AuBaSi₃ in I4mm by r2SCAN → unit-cell volume 206.4 Å³, number of atoms in the cell 10, volume per atom 20.64 Å³
Bi₂Ca₂OSr₂ in I4/mmm by r2SCAN → cell volume V (Z = 2) 402.2 Å³, volume per atom 28.73 Å³
Ni4Cu5Al3 in P3m1 by MACE-MPA-0 (machine-learned potential) → unit cell volume (12 atoms) 143.0 Å³, volume per atom 11.92 Å³
C₂PSbZr₄ in P6̄m2 by r2SCAN+rVV10 → conventional cell volume (8 atoms) 134.3 Å³
ScZrCoCu in F-43m by PBE → unit cell volume (Z = 4) 263.5 Å³
CrNaO₄Ti in P2/c by r2SCAN → volume of the unit cell 166.0 Å³, number of formula units Z 2
AgSbSn in Pbca by PET-MAD-S 1.6 (machine-learned potential) → unit cell volume 604.5 Å³, number of atoms in the cell 24, volume per atom 25.19 Å³
HBr in I4mm by rev-vdW-DF2 → volume of the conventional unit cell (4 atoms) 93.71 Å³
CSi₃V₅ in P6₃/mcm by r2SCAN → unit-cell volume (18 atoms) 213.1 Å³, volume per atom 11.84 Å³
RbAuS in Cmcm by PBEsol+D3(BJ) → cell volume (Z = 4) 319.2 Å³, volume per atom 26.60 Å³
CdMg₂Se₄Zn in I4̄2m by r2SCAN → unit cell volume 413.9 Å³, number of formula units Z 2
Fe₃Si₅Y₂ in P4/mnc by r2SCAN → unit cell volume (Z = 4) 584.4 Å³, volume per atom 14.61 Å³
CuNpCl5 in C2/c by r2SCAN+U+rVV10 → unit cell volume (Z = 4) 785.4 Å³, volume per atom 28.05 Å³
Ga₃PSb₂ in P3m1 by LDA → unit cell volume (6 atoms) 152.4 Å³
YIr2In5 in Immm by r2SCAN → unit-cell volume (Z = 2) 347.4 Å³, volume per atom 21.71 Å³
AsIn₄N₂Sb in Pmm2 by vdW-DF → unit cell volume (Z = 1) 199.6 Å³
AgCuGeHgTe₄ in I4̄ by r2SCAN → unit cell volume 486.4 Å³, number of formula units Z 2
NiSb2Te5 in C2/m by r2SCAN+rVV10 → unit cell volume (Z = 2) 463.5 Å³
CsI₃Ti in P6₃/mmc by MACE-MPA-0 (machine-learned potential) → volume of the conventional unit cell (Z = 2) 413.6 Å³
FeGd₃O₆ in Cmc2₁ by r2SCAN+U → cell volume 556.4 Å³, number of formula units Z 4
As2OSe2 in C2/m by HSE06+D3(BJ) → conventional cell volume 390.4 Å³, number of formula units Z 4, volume per atom 19.52 Å³
magnesium carbodiimide in R3̄m by r2SCAN → unit cell volume (hexagonal axes) 129.7 Å³, number of formula units Z 3
BiPbTe₄ in P3̄m1 by r2SCAN+rVV10 → cell volume (12 atoms) 411.0 Å³, volume per atom 34.25 Å³
Ag8Pd(BC4N4)7(CN)4 in P1 by r2SCAN → cell volume V 1424 Å³, number of formula units Z 1